Calculated properties

## Ca3SiO in Pm-3m
r²SCAN + SOC results
remark: The undoped crystal's own electrons and holes change the coefficient by 10 μV/K or more up to 10¹⁸ per cm³ at 300 K, up to 10¹⁹ at 600 K and up to 10¹⁹ at 900 K, and the second set's often at heavier doping and lower temperature too. Those values hang on the gap, and on giving electrons and holes the same relaxation time. r2SCAN usually makes a gap too narrow. HSE06 gives these bands a gap of 0.46 eV
equilibrium electron-hole pair density of the undoped crystal at room temperature: 1.2e+17 cm^-3
equilibrium electron-hole pair density of the undoped crystal at 600 K: 2.5e+18 cm^-3
equilibrium electron-hole pair density of the undoped crystal at 900 K: 9.8e+18 cm^-3

## orthorhombic La2Ru3Ge5 in Ibam, orthorhombic
r²SCAN + SOC results
remark: The undoped crystal's own electrons and holes change the coefficient by 10 μV/K or more up to 10²¹ per cm³ at 300 K, up to 10²¹ at 600 K and up to 10²¹ at 900 K, and the second set's often at heavier doping and lower temperature too. Those values hang on the overlap, and on giving electrons and holes the same relaxation time. HSE06 gives these bands no gap
equilibrium electron-hole pair density of the undoped crystal at room temperature: 2.3e+20 cm^-3
equilibrium electron-hole pair density of the undoped crystal at 600 K: 4.5e+20 cm^-3
equilibrium electron-hole pair density of the undoped crystal at 900 K: 8e+20 cm^-3

## 2H-Ge0.5Si0.5
r²SCAN + SOC results
remark: The undoped crystal's own electrons and holes change the coefficient by 10 μV/K or more up to 10¹⁸ per cm³ at 600 K and up to 10¹⁹ at 900 K, and the second set's often at heavier doping and lower temperature too. Those values, of which some even have their sign reversed, hang on the gap, and on giving electrons and holes the same relaxation time. r2SCAN usually makes a gap too narrow. HSE06 gives these bands a gap of 0.91 eV
equilibrium electron-hole pair density of the undoped crystal at room temperature: 1.3e+14 cm^-3
equilibrium electron-hole pair density of the undoped crystal at 600 K: 1.7e+17 cm^-3
equilibrium electron-hole pair density of the undoped crystal at 900 K: 2.5e+18 cm^-3

## cubic Ba2AgBi in Fm-3m, cubic
r²SCAN + SOC results
remark: The undoped crystal's own electrons and holes change the coefficient by 10 μV/K or more up to 10¹⁸ per cm³ at 300 K, up to 10¹⁹ at 600 K and up to 10²⁰ at 900 K, and the second set's often at heavier doping and lower temperature too. Those values, of which some even have their sign reversed, hang on the gap, and on giving electrons and holes the same relaxation time. r2SCAN usually makes a gap too narrow. HSE06 gives these bands a gap of 0.23 eV
equilibrium electron-hole pair density of the undoped crystal at room temperature: 2.7e+17 cm^-3
equilibrium electron-hole pair density of the undoped crystal at 600 K: 7.5e+18 cm^-3
equilibrium electron-hole pair density of the undoped crystal at 900 K: 3.2e+19 cm^-3

## orthorhombic Bi2Se3 in Pnma, orthorhombic
r²SCAN + SOC results
remark: The undoped crystal's own electrons and holes change the coefficient by 10 μV/K or more up to 10¹⁸ per cm³ at 600 K and up to 10¹⁹ at 900 K, and the second set's often at heavier doping and lower temperature too. Those values, of which some even have their sign reversed, hang on the gap, and on giving electrons and holes the same relaxation time. r2SCAN usually makes a gap too narrow. HSE06 gives these bands a gap of 0.99 eV
equilibrium electron-hole pair density of the undoped crystal at 600 K: 8.2e+16 cm^-3
equilibrium electron-hole pair density of the undoped crystal at 900 K: 2.1e+18 cm^-3

## hexagonal SmCuSn in P63mc, hexagonal
HSE06 results
equilibrium electron-hole pair density of the undoped crystal at room temperature: 3.6e+20 cm^-3
equilibrium electron-hole pair density of the undoped crystal at 600 K: 3.8e+20 cm^-3
equilibrium electron-hole pair density of the undoped crystal at 900 K: 4.2e+20 cm^-3

## monoclinic Cu2HgSnSeS3 in Cm, monoclinic
HSE06 + SOC results
equilibrium electron-hole pair density of the undoped crystal at 600 K: 4.3e+16 cm^-3
equilibrium electron-hole pair density of the undoped crystal at 900 K: 6.8e+17 cm^-3

## rhombohedral Te2Se in R3m, rhombohedral
HSE06 + SOC results
equilibrium electron-hole pair density of the undoped crystal at room temperature: 3.4e+15 cm^-3
equilibrium electron-hole pair density of the undoped crystal at 600 K: 7e+17 cm^-3
equilibrium electron-hole pair density of the undoped crystal at 900 K: 6.4e+18 cm^-3

## tetragonal Ag2ZnO4 in I41/a, tetragonal
r²SCAN + SOC results
remark: The undoped crystal's own electrons and holes change the coefficient by 10 μV/K or more up to 10¹⁹ per cm³ at 900 K, and the second set's often at heavier doping and lower temperature too. Those values, of which some even have their sign reversed, hang on the gap, and on giving electrons and holes the same relaxation time. r2SCAN usually makes a gap too narrow. HSE06 gives these bands a gap of 2.18 eV
equilibrium electron-hole pair density of the undoped crystal at 600 K: 5.7e+16 cm^-3
equilibrium electron-hole pair density of the undoped crystal at 900 K: 3e+18 cm^-3

## monoclinic Ag2HgGeTe2Se2 in C2, monoclinic
r²SCAN + SOC results
remark: The undoped crystal's own electrons and holes change the coefficient by 10 μV/K or more up to 10¹⁸ per cm³ at 300 K, up to 10¹⁹ at 600 K and up to 10²⁰ at 900 K, and the second set's often at heavier doping and lower temperature too. Those values, of which some even have their sign reversed, hang on the gap, and on giving electrons and holes the same relaxation time. r2SCAN usually makes a gap too narrow. HSE06 gives these bands a gap of 0.46 eV
equilibrium electron-hole pair density of the undoped crystal at room temperature: 1.5e+17 cm^-3
equilibrium electron-hole pair density of the undoped crystal at 600 K: 2.3e+18 cm^-3
equilibrium electron-hole pair density of the undoped crystal at 900 K: 1e+19 cm^-3

## Ba8Bi4H2O in I4/mmm
HSE06 + SOC results
equilibrium electron-hole pair density of the undoped crystal at room temperature: 4.7e+14 cm^-3
equilibrium electron-hole pair density of the undoped crystal at 600 K: 1.3e+17 cm^-3
equilibrium electron-hole pair density of the undoped crystal at 900 K: 1.4e+18 cm^-3

## tetragonal Ag6GeO4(SO4) in I41/amd, tetragonal
HSE06 + SOC results
equilibrium electron-hole pair density of the undoped crystal at 600 K: 3.2e+16 cm^-3
equilibrium electron-hole pair density of the undoped crystal at 900 K: 8.1e+17 cm^-3

## PMCA Cu2ZnSnS4
HSE06 + SOC results
equilibrium electron-hole pair density of the undoped crystal at 600 K: 3.3e+15 cm^-3
equilibrium electron-hole pair density of the undoped crystal at 900 K: 1.7e+17 cm^-3

## tetragonal YZnAsO in P4/nmm, tetragonal
r²SCAN + SOC results
equilibrium electron-hole pair density of the undoped crystal at 900 K: 1.9e+16 cm^-3

## Ruddlesden–Popper Cs2SnI2Cl2 in I4/mmm, tetragonal
r²SCAN + SOC results
equilibrium electron-hole pair density of the undoped crystal at 900 K: 5e+15 cm^-3

## orthorhombic Hg2BeTe3 in Cmc21, orthorhombic
r²SCAN + SOC results
remark: The undoped crystal's own electrons and holes change the coefficient by 10 μV/K or more up to 10¹⁸ per cm³ at 900 K, and the second set's often at heavier doping and lower temperature too. Those values hang on the gap, and on giving electrons and holes the same relaxation time. r2SCAN usually makes a gap too narrow. HSE06 gives these bands a gap of 0.93 eV
equilibrium electron-hole pair density of the undoped crystal at room temperature: 1.8e+13 cm^-3
equilibrium electron-hole pair density of the undoped crystal at 600 K: 2.1e+16 cm^-3
equilibrium electron-hole pair density of the undoped crystal at 900 K: 3.5e+17 cm^-3